Simulation summary

With DFT-r2SCAN, we obtain for CaGe<sub>4</sub>O<sub>9</sub> in P321 a mean specific surface energy of the Wulff polyhedron of 0.79 J/m2, a Wulff area fraction of the main facet family of 84 %, a flatness of the equilibrium crystal habit of 1.371, an elongation ratio of the Wulff shape of 1, a particle sphericity from the Wulff construction of 0.90 and an energy of formation for a particle 5 nanometres in size of -1.950 eV per atom.

Calculations on KAlHfSiN<sub>4</sub> in P2<sub>1</sub>/m with r²SCAN+rVV10 yield a mean specific surface energy of the Wulff polyhedron of 1.00 J/m2, a Wulff area fraction of the main facet family of 49 %, a flatness of the equilibrium crystal habit of 1.57, an elongation ratio of the Wulff shape of 1.01, a particle sphericity from the Wulff construction of 0.82 and an energy of formation for a particle 5 nanometres in size of -1.264 eV per atom.